| compound | symmetry | theory | unit cell volume (Z = 2) [Å³] |
|---|---|---|---|
| orthorhombic tantalum(V) oxide (Ta₂O₅) | Cmmm | PBEsol | 193.2 |